Computed values

DFT (PBE) predicts that Hf3CrN4 (Pm-3m) has a unit cell volume (Z = 1) of 90.33 Å³ and a volume per atom of 11.29 Å³.
DFT (PBEsol) predicts that Y2Al3N5 (Immm) has a unit cell volume (Z = 2) of 220.4 Å³ and a volume per atom of 11.02 Å³.